We ran r2SCAN with HSE06 band edges on the point defect Si$_{Mg}$ in CaMg$_{3}$SiN$_{4}$ in No. 88 (frac. coords [0.03, 0.09, 0.56], Wyckoff symbol 16f) (remark: further charges may be stable) and found that its luminescence band width at 300 K for capture of a hole by the defect with charge +1 is 0.62 eV.

When CoPdSi$_{4}$ in No. 166 is calculated with HSE03, the calculated VBM–CBM gap is 0.00 eV.

We ran DFT-r2SCAN on SrCoRhAs$_{2}$ in No. 119 and found that its bulk modulus B is 73 GPa.

We ran DFT-HSE06 on Cu3Ag in I4/mmm (on the lattice of Cu3In) (remark: doubtful) and found that its average v$_{F}$ is 12.97 10⁵ m/s.

We ran DFT-PBEsol on wolframite-type GaTaO$_{4}$ (+1% biaxial strain parallel to (010)) and found that its average volume per atom is 10.7 A^3/atom.

When Sc$_{6}$Sn$_{2}$CO in No. 225 is calculated with DFT-r2SCAN, the reflectance at 450 nm is 37 %, the reflectance at 550 nm is 34 %, the reflectance at 633 nm is 34 % and the reflectance at 650 nm is 39 %.

When BaZn$_{2}$Al$_{4}$ in No. 65 is calculated with DFT-r2SCAN, the average net Bader charge per Ba atom is 1.17 e, the average net Bader charge per Zn atom is -0.88 e and the average net Bader charge per Al atom is 0.15 e.

When electrons in hexagonal antiperovskite Ba3SbN in P63/mmc is calculated with HSE06 + spin-orbit coupling, the max. power factor/τ (Seebeck magnitude ≥ 100 μV/K, T = 300 K) is 5.8 ×10¹⁰ W/(m K² s) and the max. power factor/τ (Seebeck magnitude ≥ 100 μV/K, T = 600 K) is 19 ×10¹⁰ W/(m K² s).

We ran DFT-r2SCAN on V$_{2}$AlN in No. 194 and found that its minimum V–N interatomic distance is 2.00 Å and its minimum V–Al interatomic distance is 2.72 Å.

We ran DFT-PBEsol on the (100) facet of MgRh$_{2}$Ni in No. 119 (slab thickness = 7.5 Å) and found that its WF is 4.48 eV.

We ran r2SCAN+rVV10 on InTi$_{3}$Se$_{6}$ in No. 164 and found that its minimum Ti–Se interatomic distance is 2.54 Å and its minimum In–Se interatomic distance is 3.38 Å.

When the (011) facet of GeSi$_{2}$O$_{6}$ in No. 60 (against: GaAs) is calculated with r2SCAN+rVV10 (remark: about 0.8 eV less on a face of like energy), the surface semilocal IP is 7.99 eV and the E$_{vac}$ − E$_{CBM}$ (semilocal DFT) is 3.21 eV.

When B3 AlSb(110) grown on rhombohedral RbHoSe$_{2}$(10$\bar{1}$4) is calculated with r2SCAN+rVV10 with HSE06 band edges (remark: 4f levels left out), the valence band offset (AlSb relative to RbHoSe$_{2}$) is 1.17 eV and the conduction band offset (AlSb relative to RbHoSe$_{2}$) is 0.164 eV.

When Tl2SrNpF8 in Pmmm is calculated with r2SCAN shifted to the HSE06 gap, the a-axis refractive index at 589 nm is 1.68, the index of refraction for b-polarized light (589 nm) is 1.67 and the index of refraction along c at a wavelength of 589 nm is 1.69.

When RbLaCdCl$_{6}$ in No. 163 is calculated with r2SCAN+rVV10, the normalized first moment of the occupied Cd 4d projected density of states about the VBM is -6.06 eV, the Cl 3p orbital occupancy per atom is 5.6 and the normalized first moment of the occupied Cl 3p projected density of states about the VBM is -0.87 eV.

When BaCaZn2Ga2 in P-3m1 is calculated with DFT-r2SCAN, the product of resistivity and electron mean free path along the least favourable axis is 27.0 ×10⁻¹⁶ Ω m².

When the (100) surface of YZrGe in P4/nmm (16.5 Å film) is calculated with vdW-DF-cx, the WF is 2.82 eV.

We ran DFT-r2SCAN on TaNb$_{2}$W in No. 10 and found that its formation energy is -0.02 eV/atom.

When BaSr$_{2}$Bi$_{2}$ in No. 164 is calculated with HSE06 + spin-orbit coupling, the S (undoped, τ ∝ 1/DOS, 600 K) is -826 uV/K and the S (undoped, τ ∝ 1/DOS, 900 K) is -541 uV/K.

When Ca$_{2}$Pd$_{6}$As in No. 12 is calculated with DFT-r2SCAN, the average Bader volume of Ca is 13.0 Å³, the average Bader volume of Pd is 19.9 Å³ and the average Bader volume of As is 16.6 Å³.

We ran DFT-r2SCAN on NbCo$_{4}$Ag in No. 216 and found that its interband part of Im ε(ω) at a photon energy of 3 eV is 19 and its interband part of Im ε(ω) at a photon energy of 5 eV is 8.6.

We ran DFT-r2SCAN on LiHTe in Pmc21 and found that its average volume per atom is 23.5 A^3/atom.

We ran r2SCAN+U on Mn$_{7}$CrO$_{16}$ in No. 10 and found that its Curie point is 53 K, its magnetic ordering temperature in the mean-field approximation is 101 K, its Curie–Weiss temperature is 99 K, its width of the magnon spectrum is 34 meV, its magnon stiffness is 11 meV Å² and its exchange stiffness A is 0.37 pJ/m.

When TiTaW in P3m1 is calculated with DFT-r2SCAN (remark: metallic, and in good metals electrons carry most of the heat), the Pugh ratio (K/G) is 2.65, the compressional wave velocity is 4.71 km/s, the sound velocity v$_{T}$ (shear mode) is 2.36 km/s, the mean sound speed is 2.65 km/s, the Debye temp. is 308 K and the amorphous limit of the lattice thermal conductivity is 0.80 W m⁻¹ K⁻¹.